Calculated properties

compound  space group  theory  result
monoclinic lanthanum molybdenum oxide (LaMo2O6)  P2_1  r2SCAN+U  field gradient Vzz (La) -5.28 ×10²¹ V/m²; field gradient's asymmetry (La) 0.65; quadrupole coupling size (La) 26.3 MHz; highest NQR line (La) 5.39 MHz
orthorhombic vanadium molybdenum arsenide (V6Mo5As)  Immm  DFT (r2SCAN)  field gradient Vzz (As) 2.92 ×10²¹ V/m²; field gradient's asymmetry (As) 0.83; quadrupole coupling size (As) 21.9 MHz; highest NQR line (As) 12.1 MHz
monoclinic MnPuO4(OH)2  Cm  r2SCAN+U  field gradient Vzz (Mn) 4.85 ×10²¹ V/m²; field gradient's asymmetry (Mn) 0.08; quadrupole coupling size (Mn) 38.7 MHz; highest NQR line (Mn) 11.6 MHz; field gradient Vzz (H) 2.60 ×10²¹ V/m²; field gradient's asymmetry (H) 0.18
rhombohedral rubidium palladium plutonium oxide (Rb2PdPu3O12)  R-3  r2SCAN+U  field gradient Vzz (Rb) 0.72 ×10²¹ V/m²; field gradient's asymmetry (Rb) 0.00; quadrupole coupling size (Rb) 2.32 MHz; highest NQR line (Rb) 1.16 MHz
tetragonal SrYSe2F  P4/nmm  DFT (r2SCAN)  field gradient Vzz (Sr) 2.68 ×10²¹ V/m²; field gradient's asymmetry (Sr) 0.00; quadrupole coupling size (Sr) 19.7 MHz; highest NQR line (Sr) 3.29 MHz; field gradient Vzz (Y) -8.66 ×10²¹ V/m²; field gradient's asymmetry (Y) 0.00
monoclinic C2H4LiO5P  P2_1/c  r2SCAN+rVV10  field gradient Vzz (Li) 0.068 ×10²¹ V/m²; field gradient's asymmetry (Li) 0.89; quadrupole coupling size (Li) 0.066 MHz; highest NQR line (Li) 0.037 MHz; field gradient Vzz (P) 4.13 ×10²¹ V/m²; field gradient's asymmetry (P) 0.34
tetragonal Ti2NiIrCu2Ga2  P-4m2  DFT (r2SCAN)  field gradient Vzz (Ti) -1.58 ×10²¹ V/m²; field gradient's asymmetry (Ti) 0.97; quadrupole coupling size (Ti) 9.45 MHz; highest NQR line (Ti) 1.82 MHz; field gradient Vzz (Ni) -0.15 ×10²¹ V/m²; field gradient's asymmetry (Ni) 0.00
monoclinic C16H17ClO6  C2  r2SCAN+rVV10  field gradient Vzz (Cl) 35.2 ×10²¹ V/m²; field gradient's asymmetry (Cl) 0.03; quadrupole coupling size (Cl) 69.5 MHz; highest NQR line (Cl) 34.8 MHz
tetragonal chromium titanium vanadium oxide (CrTiVO6)  P4_2nm  r2SCAN+U  field gradient Vzz (Cr) 1.95 ×10²¹ V/m²; field gradient's asymmetry (Cr) 0.37; quadrupole coupling size (Cr) 7.06 MHz; highest NQR line (Cr) 3.61 MHz; field gradient Vzz (Ti) -0.58 ×10²¹ V/m²; field gradient's asymmetry (Ti) 0.75
Cd5ZnO6  C2/m  DFT (r2SCAN)  field gradient Vzz (Zn) -2.64 ×10²¹ V/m²; field gradient's asymmetry (Zn) 0.16; quadrupole coupling size (Zn) 7.80 MHz; highest NQR line (Zn) 2.33 MHz
orthorhombic Ag5Zn6Al intermetallic  Immm  DFT (r2SCAN)  field gradient Vzz (Al) -0.29 ×10²¹ V/m²; field gradient's asymmetry (Al) 0.38; quadrupole coupling size (Al) 1.03 MHz; highest NQR line (Al) 0.301 MHz
tetragonal SnRuSbO6  P4_2nm  DFT (r2SCAN)  field gradient Vzz (Sn) 5.89 ×10²¹ V/m²; field gradient's asymmetry (Sn) 0.45; field gradient Vzz (Ru) -16.5 ×10²¹ V/m²; field gradient's asymmetry (Ru) 0.41; quadrupole coupling size (Ru) 183 MHz; highest NQR line (Ru) 53.2 MHz
cubic Cu3B7O13I  F-43c  r2SCAN+U  field gradient Vzz (Cu) -22.1 ×10²¹ V/m²; field gradient's asymmetry (Cu) 0.00; quadrupole coupling size (Cu) 118 MHz; highest NQR line (Cu) 58.8 MHz; field gradient Vzz (I) 0.027 ×10²¹ V/m²; field gradient's asymmetry (I) 0.00
orthorhombic Sc2ZrPd5 intermetallic  Pbam  DFT (r2SCAN)  field gradient Vzz (Sc) -1.12 ×10²¹ V/m²; field gradient's asymmetry (Sc) 0.95; quadrupole coupling size (Sc) 5.95 MHz; highest NQR line (Sc) 1.15 MHz; field gradient Vzz (Zr) -7.21 ×10²¹ V/m²; field gradient's asymmetry (Zr) 0.57
monoclinic rubidium potassium cadmium bromide (RbKCdBr4)  P2_1/m  r2SCAN+rVV10  field gradient Vzz (Rb) -1.60 ×10²¹ V/m²; field gradient's asymmetry (Rb) 0.26; quadrupole coupling size (Rb) 5.17 MHz; highest NQR line (Rb) 2.61 MHz; field gradient Vzz (K) -0.85 ×10²¹ V/m²; field gradient's asymmetry (K) 0.87
orthorhombic lithium titanium nitride (LiTi3N4)  Cmmm  DFT (r2SCAN)  field gradient Vzz (Li) -0.03 ×10²¹ V/m²
tetragonal zirconium selenide (Zr2Se)  P4/nmm  DFT (r2SCAN)  field gradient Vzz (Se) 0.49 ×10²¹ V/m²; field gradient's asymmetry (Se) 0.00
orthorhombic barium nickel zirconium sulfide (Ba2NiZrS5)  Cmc2_1  r2SCAN+rVV10  field gradient Vzz (Ni) 6.85 ×10²¹ V/m²; field gradient's asymmetry (Ni) 0.30; quadrupole coupling size (Ni) 26.8 MHz; highest NQR line (Ni) 13.6 MHz; field gradient Vzz (Zr) -9.31 ×10²¹ V/m²; field gradient's asymmetry (Zr) 0.53
tetragonal calcium rhodium silicide (CaRhSi3)  I4mm  DFT (r2SCAN)  field gradient Vzz (Ca) 1.21 ×10²¹ V/m²; field gradient's asymmetry (Ca) 0.00; quadrupole coupling size (Ca) 1.20 MHz; highest NQR line (Ca) 0.256 MHz; field gradient Vzz (Rh) -3.58 ×10²¹ V/m²; field gradient's asymmetry (Rh) 0.00
hexagonal lanthanum iridium antimonide (LaIrSb)  P-62m  DFT (r2SCAN)  field gradient Vzz (La) -5.85 ×10²¹ V/m²; quadrupole coupling size (La) 29.2 MHz; highest NQR line (La) 6.21 MHz; field gradient Vzz (Sb) 13.4 ×10²¹ V/m²; field gradient's asymmetry (Sb) 0.22
La2NbO5  Pnma  DFT (r2SCAN)  field gradient Vzz (Nb) -13.0 ×10²¹ V/m²; field gradient's asymmetry (Nb) 0.88; quadrupole coupling size (Nb) 101 MHz; highest NQR line (Nb) 15.7 MHz
tetragonal indium gallium fluoride (In5GaF8)  I-4  DFT (r2SCAN)  field gradient Vzz (Ga) 0.75 ×10²¹ V/m²; field gradient's asymmetry (Ga) 0.00; quadrupole coupling size (Ga) 3.11 MHz; highest NQR line (Ga) 1.55 MHz
beta-LiUO2(AsO4)  P-1  DFT (r2SCAN)  field gradient Vzz (Li) -0.051 ×10²¹ V/m²; field gradient's asymmetry (Li) 0.98; quadrupole coupling size (Li) 0.049 MHz; highest NQR line (Li) 0.028 MHz; field gradient Vzz (As) -1.50 ×10²¹ V/m²; field gradient's asymmetry (As) 0.07
tetragonal Sc2Ti2Ge2C  I4/mmm  DFT (r2SCAN)  field gradient Vzz (Sc) -4.63 ×10²¹ V/m²; field gradient's asymmetry (Sc) 0.00; quadrupole coupling size (Sc) 24.6 MHz; highest NQR line (Sc) 5.28 MHz; field gradient Vzz (Ti) -13.0 ×10²¹ V/m²; field gradient's asymmetry (Ti) 0.03